Simulation summary

r2SCAN+U gives Sr2HoMoO6 [P21/c] a Mo a-axis RMS displacement at 298 K of 0.057 Å, a b-axis RMS displacement of Mo at 298 K of 0.057 Å, an rms thermal displacement of Mo atoms parallel to c at 298 K of 0.056 Å, an O a-axis RMS displacement at 298 K of 0.091 Å, a b-axis RMS displacement of O at 298 K of 0.093 Å and an rms thermal displacement of O atoms parallel to c at 298 K of 0.092 Å. r²SCAN gives tetradymite-type Hf2PTe2 a density of 8.32 g cm⁻³, a decomposition energy (negative if stable) of -1 meV/atom, a cohesive energy of 5.30 eV per atom and a density of states at the Fermi level of 0.29 per eV per atom. r²SCAN predicts that double perovskite Ca2AlTaO6 has a mean onsite force constant of the calcium atoms of 122 N/m, a mean onsite force constant of the aluminum atoms of 286 N/m, a mean onsite force constant of the tantalum atoms of 560 N/m and a mean onsite force constant of the oxygen atoms of 226 N/m. r2SCAN+U gives La3U2O10 [P1] a 5d orbital population per La atom (occupied states) of 1.1, a VBM-referenced center of mass of the occupied La 5d partial DOS of -3.51 eV, a 4f orbital population per La atom (occupied states) of 0.2, a VBM-referenced center of mass of the occupied La 4f partial DOS of -2.36 eV, a 6d orbital population per U atom (occupied states) of 1.5 and a VBM-referenced center of mass of the occupied U 6d partial DOS of -4.34 eV. HSE06 gives cesium tungsten chloride (Cs3W2Cl9) [P6_3/mmc] a theoretical Eg^dir of 3.24 eV. r2SCAN+rVV10 gives palladium telluride (PdTe4) [Pmna] a G-modulus of 11.2 GPa, an E-modulus of 30.8 GPa, a transverse contraction ratio of 0.38, a density of 7.29 g cm⁻³ and a hydrostatic bulk modulus of 38.7 GPa. r2SCAN+SOC gives mobile holes (h⁺) in GeSb2Te4 [R3m] (remark: The undoped crystal's own electrons and holes change the coefficient by 10 μV/K or more up to 10¹⁹ per cm³ at 300 K, up to 10²⁰ at 600 K and up to 10²⁰ at 900 K, and the second set's often at heavier doping and lower temperature too. Those values hang on the overlap, and on giving electrons and holes the same relaxation time. r2SCAN can close a real gap. HSE06 gives these bands no gap) a S (900 K, doping 1e+18 cm⁻³) of 27 μV K⁻¹, a S (900 K, doping 1e+19 cm⁻³) of 37 μV K⁻¹, a S (900 K, doping 1e+20 cm⁻³) of 101 μV K⁻¹ and a S (900 K, doping 1e+21 cm⁻³) of 64 μV K⁻¹. r²SCAN gives the (010) facet of Zr-Nb compound ZrNb5 [Cmmm] (terminated by ZrNb over 2 Nb) an E_vac − EF of 3.4 eV. r2SCAN+U gives YCrTeO6 [P-31c] (temperature: 300 K) a third- to second-order force ratio F3/F2 in percent at classical thermal displacements of 13, a % of heat-carrying phonon scattering from 4ph processes of 3 and a coherences' conductivity κC as a percentage of total lattice thermal conductivity of 2. HSE06 gives TiO2 [Fd-3m] a net magnetization of 0.0 μB/atom. PBEsol gives the Nb-Pd compound NbPd2 [Immm] (-3% biaxial strain in (100), no Poisson relaxation) a minimum optical phonon frequency ω_min at the Γ point (imaginary modes negative) of 157.2 cm⁻¹. r²SCAN predicts that CoNiPd2As2 [Ibam] has a real relative permittivity (n² − k²) at 633 nm of 2.6 and an Im(ε) at 633 nm of 16.